DFT results

DFT (r2SCAN) gives Nb$_{12}$Sn$_{3}$Bi (space group Pmmm, #47) a V$_{zz}$ at the Bi nucleus of -3.54 ×10²¹ V/m², an electric field gradient asymmetry η at the bismuth nucleus of 0.90, an abs(C$_{Q}$) for Bi of 36.1 MHz and a highest ν$_{NQR}$(Bi) of 5.60 MHz. DFT (r2SCAN) gives strontium zincate (space group Pnma, #62) a V$_{zz}$ at the Sr nucleus of 2.08 ×10²¹ V/m², an electric field gradient asymmetry η at the strontium nucleus of 0.63, an abs(C$_{Q}$) for Sr of 15.3 MHz, a highest ν$_{NQR}$(Sr) of 2.47 MHz, a V$_{zz}$ at the Zn nucleus of 4.38 ×10²¹ V/m² and an electric field gradient asymmetry η at the zinc nucleus of 0.09. DFT (r2SCAN) gives HgZrF$_{6}$ (space group Fm$\bar{3}$m, #225) a V$_{zz}$ at the Hg nucleus of 0.00 ×10²¹ V/m², a V$_{zz}$ at the Zr nucleus of 0.00 ×10²¹ V/m², a V$_{zz}$ at the F nucleus of 8.15 ×10²¹ V/m² and an electric field gradient asymmetry η at the fluorine nucleus of 0.00. DFT (r2SCAN) predicts that ordered K$_{0.2}$Na$_{0.8}$Cl (space group R$\bar{3}$m, #166) has a V$_{zz}$ at the K nucleus of -1.72 ×10²¹ V/m², an electric field gradient asymmetry η at the potassium nucleus of 0.00, an abs(C$_{Q}$) for K of 2.50 MHz and a highest ν$_{NQR}$(K) of 1.25 MHz. r2SCAN+rVV10 gives Sr$_{2}$AgBr$_{5}$ (space group C2/c, #15) a V$_{zz}$ at the Ag nucleus of 2.60 ×10²¹ V/m², an electric field gradient asymmetry η at the silver nucleus of 0.88, a V$_{zz}$ at the Sr nucleus of -2.43 ×10²¹ V/m², an electric field gradient asymmetry η at the strontium nucleus of 0.75, an abs(C$_{Q}$) for Sr of 17.9 MHz and a highest ν$_{NQR}$(Sr) of 2.84 MHz. DFT (r2SCAN) gives SrFeIrP2 (space group I-4m2) a V$_{zz}$ at the P nucleus of 1.83 ×10²¹ V/m² and an electric field gradient asymmetry η at the phosphorus nucleus of 0.65. r2SCAN+rVV10 predicts that KBBr$_{3}$ (space group P2$_{1}$/c, #14) has a V$_{zz}$ at the K nucleus of 0.62 ×10²¹ V/m², an electric field gradient asymmetry η at the potassium nucleus of 0.74, an abs(C$_{Q}$) for K of 0.899 MHz, a highest ν$_{NQR}$(K) of 0.488 MHz, a V$_{zz}$ at the B nucleus of -2.34 ×10²¹ V/m² and an electric field gradient asymmetry η at the boron nucleus of 0.02. DFT (r2SCAN) predicts that Sc$_{4}$GaC$_{2}$Sb (space group P$\bar{6}$m2, #187) has a V$_{zz}$ at the Sb nucleus of -36.4 ×10²¹ V/m², an electric field gradient asymmetry η at the antimony nucleus of 0.00, an abs(C$_{Q}$) for Sb of 477 MHz and a highest ν$_{NQR}$(Sb) of 143 MHz. r2SCAN+U gives monazite-type cerium(III) arsenate a V$_{zz}$ at the As nucleus of -3.53 ×10²¹ V/m², an electric field gradient asymmetry η at the arsenic nucleus of 0.49, an abs(C$_{Q}$) for As of 26.6 MHz and a highest ν$_{NQR}$(As) of 13.8 MHz. r2SCAN+U predicts that manganese(II) hexafluoroarsenate (space group I$\bar{4}$2d, #122) has a V$_{zz}$ at the Mn nucleus of 1.00 ×10²¹ V/m², an electric field gradient asymmetry η at the manganese nucleus of 0.00, an abs(C$_{Q}$) for Mn of 7.99 MHz, a highest ν$_{NQR}$(Mn) of 2.40 MHz, a V$_{zz}$ at the As nucleus of 8.59 ×10²¹ V/m² and an electric field gradient asymmetry η at the arsenic nucleus of 0.10. DFT (r2SCAN) predicts that ScCuZn11 (space group C2/m) has a V$_{zz}$ at the Sc nucleus of -0.51 ×10²¹ V/m², an electric field gradient asymmetry η at the scandium nucleus of 0.47, an abs(C$_{Q}$) for Sc of 2.70 MHz, a highest ν$_{NQR}$(Sc) of 0.564 MHz, a V$_{zz}$ at the Cu nucleus of -0.89 ×10²¹ V/m² and an electric field gradient asymmetry η at the copper nucleus of 0.18. DFT (r2SCAN) gives Cu2ZnSnSeS3 (space group P1) a V$_{zz}$ at the Se nucleus of 26.5 ×10²¹ V/m² and an electric field gradient asymmetry η at the selenium nucleus of 0.31. r2SCAN+rVV10 gives C12H12CoN10O2 (space group P21/c) a V$_{zz}$ at the Co nucleus of -14.5 ×10²¹ V/m², an electric field gradient asymmetry η at the cobalt nucleus of 0.70, an abs(C$_{Q}$) for Co of 147 MHz, a highest ν$_{NQR}$(Co) of 29.9 MHz, a V$_{zz}$ at the O nucleus of -11.6 ×10²¹ V/m² and an electric field gradient asymmetry η at the oxygen nucleus of 0.75. r2SCAN+rVV10 gives Sr4AlSb4 (space group P42/nmc) a V$_{zz}$ at the Sr nucleus of -1.78 ×10²¹ V/m², an electric field gradient asymmetry η at the strontium nucleus of 0.38, an abs(C$_{Q}$) for Sr of 13.1 MHz, a highest ν$_{NQR}$(Sr) of 2.16 MHz, a V$_{zz}$ at the Al nucleus of 0.27 ×10²¹ V/m² and an electric field gradient asymmetry η at the aluminum nucleus of 0.00. r2SCAN+U gives K$_{2}$VBr$_{2}$F$_{4}$ (space group Fmmm, #69) a V$_{zz}$ at the F nucleus of 6.47 ×10²¹ V/m² and an electric field gradient asymmetry η at the fluorine nucleus of 0.09. DFT (r2SCAN) predicts that Ba$_{2}$Sr$_{8}$Mg (space group C2/m, #12) has a V$_{zz}$ at the Ba nucleus of -3.85 ×10²¹ V/m², an electric field gradient asymmetry η at the barium nucleus of 0.13, an abs(C$_{Q}$) for Ba of 22.0 MHz, a highest ν$_{NQR}$(Ba) of 11.0 MHz, a V$_{zz}$ at the Mg nucleus of -0.36 ×10²¹ V/m² and an electric field gradient asymmetry η at the magnesium nucleus of 0.75. DFT (r2SCAN) predicts that EuHfRh$_{2}$ (space group P4/mmm, #123) has a V$_{zz}$ at the Eu nucleus of -18.0 ×10²¹ V/m², an electric field gradient asymmetry η at the europium nucleus of 0.00, an abs(C$_{Q}$) for Eu of 392 MHz, a highest ν$_{NQR}$(Eu) of 118 MHz, a V$_{zz}$ at the Hf nucleus of 1.49 ×10²¹ V/m² and an electric field gradient asymmetry η at the hafnium nucleus of 0.00. DFT (r2SCAN) predicts that BaSr$_{4}$Al$_{5}$Sn (space group P$\bar{6}$m2, #187) has a V$_{zz}$ at the Ba nucleus of -4.11 ×10²¹ V/m², an electric field gradient asymmetry η at the barium nucleus of 0.00, an abs(C$_{Q}$) for Ba of 23.5 MHz, a highest ν$_{NQR}$(Ba) of 11.7 MHz, a V$_{zz}$ at the Sn nucleus of 5.54 ×10²¹ V/m² and an electric field gradient asymmetry η at the tin nucleus of 0.00. DFT (r2SCAN) gives TlAg$_{4}$F$_{7}$ (space group P$\bar{1}$, #2) a V$_{zz}$ at the Tl nucleus of 11.9 ×10²¹ V/m² and an electric field gradient asymmetry η at the thallium nucleus of 0.36. DFT (r2SCAN) predicts that La$_{2}$Al$_{3}$ (space group Fdd2, #43) has a V$_{zz}$ at the La nucleus of 4.88 ×10²¹ V/m², an electric field gradient asymmetry η at the lanthanum nucleus of 0.65, an abs(C$_{Q}$) for La of 24.3 MHz and a highest ν$_{NQR}$(La) of 4.98 MHz. r2SCAN+rVV10 predicts that SiTeSe (space group C2/m) has a V$_{zz}$ at the Si nucleus of -2.79 ×10²¹ V/m², an electric field gradient asymmetry η at the silicon nucleus of 0.48, a V$_{zz}$ at the Te nucleus of -35.9 ×10²¹ V/m², an electric field gradient asymmetry η at the tellurium nucleus of 0.39, a V$_{zz}$ at the Se nucleus of -32.7 ×10²¹ V/m² and an electric field gradient asymmetry η at the selenium nucleus of 0.24. r2SCAN+rVV10 gives C$_{24}$H$_{34}$N$_{2}$O$_{2}$Si$_{2}$ (space group P$\bar{1}$, #2) a V$_{zz}$ at the O nucleus of 16.2 ×10²¹ V/m², an electric field gradient asymmetry η at the oxygen nucleus of 0.38, an abs(C$_{Q}$) for O of 10.1 MHz and a highest ν$_{NQR}$(O) of 2.93 MHz. DFT (r2SCAN) gives Rb3ZnH5 (space group I4/mcm) a V$_{zz}$ at the Zn nucleus of -0.83 ×10²¹ V/m², an electric field gradient asymmetry η at the zinc nucleus of 0.00, an abs(C$_{Q}$) for Zn of 2.45 MHz and a highest ν$_{NQR}$(Zn) of 0.734 MHz. DFT (r2SCAN) gives Zr4InPN2 (space group P-6m2) a V$_{zz}$ at the N nucleus of -0.10 ×10²¹ V/m², an electric field gradient asymmetry η at the nitrogen nucleus of 0.00, an abs(C$_{Q}$) for N of 0.050 MHz and a highest ν$_{NQR}$(N) of 0.038 MHz. DFT (r2SCAN) gives Y$_{2}$RhAl (space group P2$_{1}$/m, #11) a V$_{zz}$ at the Rh nucleus of -11.7 ×10²¹ V/m², an electric field gradient asymmetry η at the rhodium nucleus of 0.44, a V$_{zz}$ at the Al nucleus of -1.07 ×10²¹ V/m², an electric field gradient asymmetry η at the aluminum nucleus of 0.94, an abs(C$_{Q}$) for Al of 3.78 MHz and a highest ν$_{NQR}$(Al) of 1.01 MHz. DFT (r2SCAN) predicts that NbCoRh (space group Cmcm, #63) has a V$_{zz}$ at the Nb nucleus of -2.30 ×10²¹ V/m², an electric field gradient asymmetry η at the niobium nucleus of 0.43, an abs(C$_{Q}$) for Nb of 17.8 MHz, a highest ν$_{NQR}$(Nb) of 2.92 MHz, a V$_{zz}$ at the Co nucleus of -0.58 ×10²¹ V/m² and an electric field gradient asymmetry η at the cobalt nucleus of 0.70. DFT (r2SCAN) gives ordered Ba$_{0.75}$Sr$_{0.25}$TiO$_{3}$ (space group I4mm, #107) a V$_{zz}$ at the Sr nucleus of 0.36 ×10²¹ V/m², an electric field gradient asymmetry η at the strontium nucleus of 0.00, an abs(C$_{Q}$) for Sr of 2.67 MHz, a highest ν$_{NQR}$(Sr) of 0.445 MHz, a V$_{zz}$ at the Ti nucleus of 1.55 ×10²¹ V/m² and an electric field gradient asymmetry η at the titanium nucleus of 0.24. DFT (r2SCAN) gives Cu$_{2}$ZnSiTe$_{2}$Se$_{2}$ (space group C2, #5) a V$_{zz}$ at the Cu nucleus of -1.41 ×10²¹ V/m², an electric field gradient asymmetry η at the copper nucleus of 0.12, an abs(C$_{Q}$) for Cu of 7.51 MHz, a highest ν$_{NQR}$(Cu) of 3.76 MHz, a V$_{zz}$ at the Zn nucleus of 1.87 ×10²¹ V/m² and an electric field gradient asymmetry η at the zinc nucleus of 0.04. DFT (r2SCAN) gives LaY2Au2Zn2Si4 (space group Immm) a V$_{zz}$ at the La nucleus of 1.03 ×10²¹ V/m², an abs(C$_{Q}$) for La of 5.15 MHz, a highest ν$_{NQR}$(La) of 1.10 MHz, a V$_{zz}$ at the Y nucleus of 1.25 ×10²¹ V/m² and an electric field gradient asymmetry η at the yttrium nucleus of 0.91. DFT (r2SCAN) predicts that Ca$_{2}$ScGaO (space group P4/mmm, #123) has a V$_{zz}$ at the Ca nucleus of -2.25 ×10²¹ V/m², an electric field gradient asymmetry η at the calcium nucleus of 0.50, an abs(C$_{Q}$) for Ca of 2.22 MHz, a highest ν$_{NQR}$(Ca) of 0.463 MHz, a V$_{zz}$ at the Sc nucleus of -3.25 ×10²¹ V/m² and an electric field gradient asymmetry η at the scandium nucleus of 0.00. DFT (r2SCAN) gives Nb$_{2}$AuAl (space group P4/mmm, #123) a V$_{zz}$ at the Nb nucleus of -1.22 ×10²¹ V/m², an abs(C$_{Q}$) for Nb of 9.45 MHz, a highest ν$_{NQR}$(Nb) of 1.54 MHz, a V$_{zz}$ at the Al nucleus of -2.70 ×10²¹ V/m² and an electric field gradient asymmetry η at the aluminum nucleus of 0.00. r2SCAN+U predicts that UWO$_{5}$ (space group P222$_{1}$, #17) has a V$_{zz}$ at the W nucleus of 39.9 ×10²¹ V/m² and an electric field gradient asymmetry η at the tungsten nucleus of 0.31.